First-principles data

Ti2Ta [P6/mmm] by PBEsol, quasi-harmonic to first order, at constant pressure -> heat capacity at constant pressure at 300 K by PBEsol 75.0 J/(mol K)
BaPd₂P₄ (barium palladium phosphide) [I4/mmm, No. 139] by PBEsol, quasi-harmonic to first order, at constant pressure, with the electrons' part, if any -> heat capacity at constant pressure at 300 K by PBEsol 160.3 J/(mol K)
SrAg2Si2 [I4/mmm] by PBEsol, quasi-harmonic to first order, at constant pressure -> heat capacity at constant pressure at 300 K by PBEsol 120.5 J/(mol K)
L21 AlNbFe₂ by PBEsol, quasi-harmonic to first order, at constant pressure -> heat capacity at constant pressure at 300 K by PBEsol 89.2 J/(mol K)
HfNb4SnC4 [R3m] by PBEsol, quasi-harmonic to first order, at constant pressure -> heat capacity at constant pressure at 300 K by PBEsol 196 J/(mol K)
V₁₄RuAs (vanadium ruthenium arsenide) [Pm-3m, No. 221] by PBEsol, quasi-harmonic to first order, at constant pressure, with the electrons' part, if any -> heat capacity at constant pressure at 300 K by PBEsol 382 J/(mol K)
intermetallic Cu₂ZnGa [Pmmn, No. 59] by PBEsol, quasi-harmonic to first order, at constant pressure, with the electrons' part, if any -> heat capacity at constant pressure at 300 K by PBEsol 100.0 J/(mol K)
MgZnMo₃N₅ (magnesium zinc molybdenum nitride) [P3m1, No. 156] by PBEsol, quasi-harmonic to first order, at constant pressure, with the electrons' part, if any -> heat capacity at constant pressure at 300 K by PBEsol 186 J/(mol K)